Compound	Symmetry	System	Functional	Remark	Result
YAg₅	F4̄3m	indium at the silver position (6-fold site), 1 in every 20 substituted	r2SCAN	-	DOS within ~0.4 eV of E_F 0.439 states/eV per atom
La2Pt2Zn	C2/m	-	HSEsol	-	DOS within ~0.4 eV of E_F 0.483 states/eV per atom
FeRuIr₆	Cmmm	-	HSE06	not the ground state	DOS within ~0.4 eV of E_F 0.574 states/eV per atom; spin polarisation of the electronic states near the Fermi level -2.07 %; largest atomic spin magnetic moment 3.649 Bohr magnetons
HfNbCrN3	C2	-	HSE06	-	DOS within ~0.4 eV of E_F 0.281 states/eV per atom; spin polarisation of the electronic states near the Fermi level 12.49 %; largest atomic spin magnetic moment 2.842 Bohr magnetons
rocksalt mercuric telluride	Fm3̄m	-	MS2	-	DOS within ~0.4 eV of E_F 0.514 states/eV per atom
NbCoGe	Pnma	+2.25% [001] uniaxial strain	vdW-DF2	-	DOS within ~0.4 eV of E_F 0.641 states/eV per atom
Ni₂Fe₂Co₂Pd	Pm	Pm configuration, 46% heteroatomic pairs	WC	-	DOS within ~0.4 eV of E_F 1.124 states/eV per atom; spin polarisation of the electronic states near the Fermi level -59.90 %; largest atomic spin magnetic moment 2.608 Bohr magnetons
SrMg₂Sn₄	P1̄	-	r2SCAN+SOC	-	DOS within ~0.4 eV of E_F 0.359 states/eV per atom
BaRhSi	P2₁3	-1% isotropic strain within the (110) plane	LDA	-	DOS within ~0.4 eV of E_F 0.706 states/eV per atom
Fe₂O₃ (iron(III) oxide)	R3̄c	ruthenium at the iron position, 1 in every 16 substituted	r2SCAN	-	DOS within ~0.4 eV of E_F 0.309 states/eV per atom; spin polarisation of the electronic states near the Fermi level -82.13 %; net spin magnetic moment per cell 52 Bohr magnetons; largest atomic spin magnetic moment 3.932 Bohr magnetons
Ca₂Ir₄ZnGa₃	P4̄m2	neutral missing iridium atom (site 2 of 3), supercell size: 40 atoms	r2SCAN+D3(BJ)	-	DOS within ~0.4 eV of E_F 0.374 states/eV per atom
SrNi₄O₈	R3̄m	beryllium at the nickel position (site 1 of 2), 1 in every 8 substituted	r2SCAN	-	DOS within ~0.4 eV of E_F 0.415 states/eV per atom; spin polarisation of the electronic states near the Fermi level 42.91 %; net spin magnetic moment per cell 1.965 Bohr magnetons; largest atomic spin magnetic moment 1.232 Bohr magnetons
Ti₅TaIn₄	P4/mmm	neutral missing tantalum atom, supercell size: 40 atoms	r2SCAN	-	DOS within ~0.4 eV of E_F 0.865 states/eV per atom
Ni5CuIn2	R-3m	-	HSE06	-	DOS within ~0.4 eV of E_F 0.427 states/eV per atom
Pd₃As	P1	neutral hydrogen interstitial, supercell size: 32 atoms	HSE06	-	DOS within ~0.4 eV of E_F 0.298 states/eV per atom
Ba₃RuSb₂O₆	P3̄m1	-	BLYP	-	DOS within ~0.4 eV of E_F 0.365 states/eV per atom
HfNi₄Al₃	R3̄m	-	r2SCAN+SOC	-	DOS within ~0.4 eV of E_F 0.503 states/eV per atom
LaNiNb2O7I	P4/mmm	-	r2SCAN	-	DOS within ~0.4 eV of E_F 0.130 states/eV per atom
HfTi₃Zn₈	P3m1	-	r2SCAN	-	DOS within ~0.4 eV of E_F 0.435 states/eV per atom; spin polarisation of the electronic states near the Fermi level -5.96 %; largest atomic spin magnetic moment 1.427 Bohr magnetons
delafossite PdCoO₂	R3̄m	bismuth at the cobalt position, doped with 25% bismuth	rVV10	-	DOS within ~0.4 eV of E_F 0.517 states/eV per atom
BaLa3Al8	P3m1	-	LDA	-	DOS within ~0.4 eV of E_F 0.628 states/eV per atom
HgZnSn₂Sb₄	Aem2	-	HSE06	-	DOS within ~0.4 eV of E_F 0.063 states/eV per atom
Ag	Cmcm	-	r2SCAN	-	DOS within ~0.4 eV of E_F 0.262 states/eV per atom
LiPdAu	Imma	superlattice with 1/1 periodicity	WC	-	DOS within ~0.4 eV of E_F 0.375 states/eV per atom